{"formula": "monoclinic Ag2Au3Ge", "sg": "No. 11", "xc": "DFT-r2SCAN", "energy above the convex hull [meV atom⁻¹]": 78, "atomization energy per atom [eV atom⁻¹]": 3.30, "density of states at the Fermi level [per eV per atom]": 0.24, "unrenormalised electronic heat capacity coefficient [mJ/(mol K²)]": 3.36, "ρ_calc [g/cm3]": 13.8, "formation energy with SOC [eV atom⁻¹]": 0.023}
{"formula": "orthorhombic Ag6CaMg5", "sg": "No. 71", "xc": "DFT-r2SCAN", "energy above the convex hull [meV atom⁻¹]": 35, "atomization energy per atom [eV atom⁻¹]": 2.51, "density of states at the Fermi level [per eV per atom]": 0.29, "unrenormalised electronic heat capacity coefficient [mJ/(mol K²)]": 8.3, "ρ_calc [g/cm3]": 5.82}
{"formula": "hexagonal PdSbSc", "sg": "No. 186", "xc": "DFT-r2SCAN", "energy above the convex hull [meV atom⁻¹]": 94, "atomization energy per atom [eV atom⁻¹]": 4.60, "density of states at the Fermi level [per eV per atom]": 0.12, "unrenormalised electronic heat capacity coefficient [mJ/(mol K²)]": 0.81, "ρ_calc [g/cm3]": 7.40, "formation energy with SOC [eV atom⁻¹]": -1.043}
{"formula": "rhombohedral Ag2Np3S8Tl", "sg": "No. 160", "xc": "r2SCAN+rVV10", "energy above the convex hull [meV atom⁻¹]": 97, "atomization energy per atom [eV atom⁻¹]": 4.62, "density of states at the Fermi level [per eV per atom]": 0.22, "unrenormalised electronic heat capacity coefficient [mJ/(mol K²)]": 7.3, "ρ_calc [g/cm3]": 6.65, "formation energy with SOC [eV atom⁻¹]": -1.176}
{"formula": "ScZrMoO6", "sg": "P42nm", "xc": "r2SCAN+U", "C_v(50 K) [J/(mol K)]": 19.8, "C_v(100 K) [J/(mol K)]": 63.9, "C_v(200 K) [J/(mol K)]": 135.0, "C_v(298 K) [J/(mol K)]": 171.9, "C_v(600 K) [J/(mol K)]": 207.9, "C_v(1000 K) [J/(mol K)]": 218.7}
{"formula": "rhombohedral Co4Ga2IrNi", "sg": "No. 166", "xc": "PBEsol+DMFT", "Sommerfeld parameter γ [mJ/(mol K²)]": 145.28}
{"formula": "CuGe2P3", "sg": "Imm2", "xc": "DFT-r2SCAN", "C_v(50 K) [J/(mol K)]": 27.6, "C_v(100 K) [J/(mol K)]": 66.6, "C_v(200 K) [J/(mol K)]": 112.8, "C_v(298 K) [J/(mol K)]": 130.8, "C_v(600 K) [J/(mol K)]": 144.6, "C_v(1000 K) [J/(mol K)]": 147.6, "observed": "CuGe2P3 (phase not stated): heat capacity = 130 J/(mol K) (300 K)"}
{"formula": "Chevrel-phase Mo3Se4", "xc": "DFT-r2SCAN", "energy above the convex hull [meV atom⁻¹]": 38, "atomization energy per atom [eV atom⁻¹]": 4.46, "density of states at the Fermi level [per eV per atom]": 0.51, "unrenormalised electronic heat capacity coefficient [mJ/(mol K²)]": 8.40, "ρ_calc [g/cm3]": 6.46, "observed": "Sommerfeld coefficient = 44 mJ/(mol K²) for Mo6Se8 (Chevrel phase, derived from jump at Tc with strong-coupling correction, heat capacity jump), density = 6.81 g/cm³ (rhombohedral Chevrel phase)"}